Computed values

We ran r2SCAN on ScCo4Au (F-43m) and found that its magnitude of the spin contribution to the scandium magnetic moment in the presence of SOC is 0.39 μB, its magnitude of the spin contribution to the cobalt magnetic moment in the presence of SOC is 1.86 μB and its total spin mag. moment incl. SO coupling is 6.29 μB per formula unit.

We ran r2SCAN+rVV10 with HSE06 band edges on InGaO3(0001) covered by SrCO3(001) and found that its valence-band edge of the film above that of the substrate is 0.376 eV and its conduction-band edge of the film above that of the substrate is 3.48 eV.

We ran r2SCAN+U on NaCeMgBr6 (P-31c) and found that its mean atomic volume is 32 Å³ per atom.

When ZnN6 (C2) (-2% biaxial strain parallel to (001)) is calculated with PBEsol, the mean atomic volume is 14 Å³ per atom.

When BeMgSn2As4 (I-4) is calculated with AK13, the hole eff. mass (directional harmonic avg.) is 0.265 m_0.

We ran HSE06 on tetragonal perovskite monostrontium ruthenate (I4/mcm) and found that its calculated band-gap energy is 0.0 eV. Experimentally, SrRuO3 (phase not stated) has a band gap of 0 eV (metallic, no gap).

We ran r2SCAN+rVV10 on C6H14ClEuN10O7 (P-1) and found that its convex hull distance ΔE_hull is 187 meV/atom, its cohesive energy is 4.48 eV per atom and its volumetric mass density is 2.27 g/cc.

When the (10-11) face of Sc4NiPt2Zn (R-3m) (outermost layer a half-occupied layer of Zn, subsurface Sc) is calculated with r2SCAN, the surface relaxation Δz of the outer Zn atoms (relative to the slab center, outward positive) is -0.11 angstrom.

When La2CoNi3As4 (P-4m2) is calculated with r2SCAN, the density of states at the Fermi level is 0.26 per eV per atom.

We ran r2SCAN on Sc3P2Se (P-3m1) and found that its bulk modulus B_0 is 97 GPa.

When beta-V2N (P-31m) is calculated with r2SCAN, the proportion of the equilibrium crystal habit covered by {0001} faces is 2.1 %.

When Tl2RuF6 (C2/m) is calculated with r2SCAN shifted to the HSE06 gap, the calculated optical absorption onset relative to E_g is 0.09 eV, the E_onset (direct absorption, α = 10/μm) is 5.02 eV, the α_direct at λ = 589 nm is 0.00 per μm and the η_max of an ideal 0.5 μm thick solar cell (direct transitions only) is 3.2 %.

We ran r2SCAN on CuZn2AlS4 (I-42m) and found that its conduction-band Fröhlich electron–phonon coupling constant is 0.455, its polaron binding energy E_pol (electron) is 20 meV, its electron polaron effective mass is 0.24 m_0, its valence-band Fröhlich constant is 1.04, its binding energy of the hole polaron is 46 meV and its mean polar LO phonon energy is 44 meV.

We ran r2SCAN+rVV10 on TiNiSb (F-43m) and found that its formation energy from the elements is -0.6 eV per atom.

When Sn2Ge2Sb5 (P-3m1) is calculated with r2SCAN+rVV10, the volumetric mass density is 6.49 g/cc, the energy above the lowest-energy combination of other phases is 41 meV/atom, the cohesive energy is 3.19 eV per atom and the DOS at E_F is 0.34 per eV per atom.

When AuSnAs2 (C2/m) is calculated with r2SCAN, the dip position in the reflection spectrum is 530 nm and the reflectance at the dip is 54 %.

When Pa2O2Se2S (R-3m) is calculated with r2SCAN+rVV10 shifted to the HSE06 gap, the real part of the refractive index at 589 nm with the electric field perpendicular to c is 4.23 and the n (E ∥ c, λ = 589 nm) is 3.88.

When CdZn4Se5 (I-4m2) is calculated with r2SCAN, the electronic dielectric constant is 6.48, the ε_ion is 3.24, the refraction index is 2.55, the refractive index anisotropy (Δn) is 0.013, the below-gap reflectance is 0.190 and the clamped-ion polarisability is 36.8 Å³ per formula unit.

We ran r2SCAN+SOC on PdZnIn4 (P4/mmm) and found that its near-Fermi-level density of states (DOS, window half-width ≈ 0.4 eV) is 0.315 states/eV per atom.

When a neutral nitrogen vacancy in ordered Ga0.5Al0.5N (Pmc21) (under N-rich growth conditions, 2a site at x = 0, y = 0.17, z = 0.39) is calculated with r2SCAN, the formation energy without structural relaxation is 5.44 eV and the net moment change is 1 μB.

We ran r2SCAN on Ta4FeRu3 (I4/mmm) and found that its Ta–Fe nearest-neighbor distance is 2.69 angstrom and its Ta–Ru nearest-neighbor distance is 2.69 angstrom.

We ran HSE06 on a hydrogen vacancy in NaBr·2H2O (P21/c) (Wyckoff position 4e at (0.37, 0.51, 0.24)) and found that its donor level (+/0) above E_v is 1.66 eV, its donor level (+/0) below E_c is 4.08 eV, its acceptor level (0/-) above E_v is 2.05 eV and its acceptor level (0/-) below E_c is 3.69 eV.

We ran optB86b-vdW on GaBiTeSe (Cm) (remark: doubtful: the gap is so narrow that the bands may be inverted) and found that its electron effective mass m* is 0.15 m_0.

We ran r2SCAN on YScO3 (Pnma) (+0.5% uniaxial strain along [100]) and found that its median energy of optical excitations is 8.847 eV, its E_strained − E_unstrained is 0.227 meV/atom and its uniaxial stress (+ tensile, − compressive) is 1.331 GPa.

When Ta7Nb9 (Pm-3m) is calculated with optB86b-vdW, the near-Fermi-level density of states (DOS, window half-width ≈ 0.4 eV) is 1.433 states/eV per atom.

We ran r2SCAN on Tl2USi4O12 (C2/c) and found that its average QTAIM atomic volume of Tl is 31.0 Å3, its average QTAIM atomic volume of U is 14.6 Å3, its average QTAIM atomic volume of Si is 2.7 Å3 and its average QTAIM atomic volume of O is 17.3 Å3.

When Zr2MoAg (P4/mmm) is calculated with r2SCAN (remark: metallic, and in good metals electrons carry most of the heat), the electronic part of the thermal conductivity at 300 K derived from the electrical resistivity via the W–F law is 25 W m-1 K-1, the B/G ratio is 3.73, the longitudinal sound velocity v_L is 4.54 km/s, the transverse sound velocity is 2.02 km/s, the average acoustic velocity is 2.28 km/s, the Debye temperature θ_D is 252 K and the κ_L,min is 0.66 W m-1 K-1.

We ran r2SCAN on U2SbTe (P4/mmm) and found that its site magnetic moment (max.) is 2.83 μB, its spontaneous magnetization is 0.00 T, its magnitude of the spin polarisation P at the Fermi energy is 0.00 % and its energy gain of the FM state over the most stable alternative spin configuration is -41 meV per magnetic atom.

We ran r2SCAN with HSE06 band edges on a nitrogen-for-oxygen substitution in Sr4Hf3SnO12 (P-1) (Wyckoff position 2i (0.22, 0.28, 0.46), at the chemical potential limit that most favours the defect) and found that its defect formation energy at mid-gap is 2.21 eV.

When SrDy2CuO5 (Pnma) is calculated with r2SCAN+U, the mean-field ordering temperature excluding 4f moments is 28 K, the paramagnetic Curie temperature θ_p with 4f moments omitted is -30 K and the spin wave (SW) bandwidth W_SW is 15 meV.

We ran r2SCAN+U on PbNi(SeO4)2 (R-3) and found that its paramagnetic Curie–Weiss temperature is 4.9 K.

When LaPdGe (P-6m2) is calculated with r2SCAN, the optical dielectric constant (real part, 633 nm) is -0.56 and the Im(ε) at 633 nm is 11.